First-principles data

HfO2 (space group Pca21), interstitial O by r²SCAN with HSE06 band edges => zero-phonon transition energy for electron capture by the q = 0 defect 3.55 eV, lattice relaxation energy for electron capture by the 0 charge state 3.19 eV
Ta4AuSiC2 (space group P-6m2) by r²SCAN => closest Ta–C contact distance 2.17 Å, closest Ta–Si contact distance 2.63 Å, closest Ta–Au contact distance 2.88 Å